{"compound": "yttrium magnesium nitride (Y4MgN3)", "space_group": "#194", "method": "r²SCAN", "conventional cell volume [Å³]": 293.6, "number of atoms in the cell": 16}
{"compound": "Rb7SmFe6O34P8", "space_group": "#2", "method": "r²SCAN+U", "conventional cell volume [Å³]": 830.5, "number of formula units Z": 1}
{"compound": "Al3NP2", "space_group": "Pm", "method": "PBEsol", "conventional cell volume (12 atoms) [Å³]": 196.7, "volume per atom [Å³]": 16.39}
{"compound": "Zr-Ti-Ag-Cu compound ZrTiAgCu", "space_group": "#99", "method": "PET-OMat-S (machine-learned potential)", "conventional cell volume [Å³]": 69.36, "number of atoms in the cell": 4}
{"compound": "magnesium copper indium sulfide (MgCu2In2S5)", "space_group": "#1", "method": "PBEsol", "conventional cell volume [Å³]": 422.0, "number of atoms in the cell": 20}
{"compound": "fluorite-type SrCl2", "method": "optB88-vdW", "conventional cell volume (Z = 4) [Å³]": 338.5, "volume per atom [Å³]": 28.21}
{"compound": "B-type Tm2O3", "method": "HSE06", "conventional cell volume [Å³]": 387.9, "number of atoms in the cell": 30, "volume per atom [Å³]": 12.93}
{"compound": "Ru-Cu-Co compound RuCu3Co5", "space_group": "#119", "method": "PET-OMat-S (machine-learned potential)", "conventional cell volume [Å³]": 250.5, "number of formula units Z": 2}
{"compound": "tin hafnium oxide (SnHfO4)", "space_group": "#65", "method": "PBEsol", "conventional cell volume (Z = 2) [Å³]": 147.7, "volume per atom [Å³]": 12.31}
{"compound": "GeS2", "space_group": "#14", "method": "LDA", "conventional cell volume (12 atoms) [Å³]": 267.1}
{"compound": "Co3AgGeO8", "space_group": "#166", "method": "r²SCAN", "conventional cell volume (hexagonal axes) [Å³]": 466.4, "number of atoms in the cell": 39}
{"compound": "gallium germanide (Ga3Ge2)", "space_group": "#166", "method": "r²SCAN", "conventional cell volume (hexagonal axes) [Å³]": 289.4, "number of formula units Z": 3, "volume per atom [Å³]": 19.29}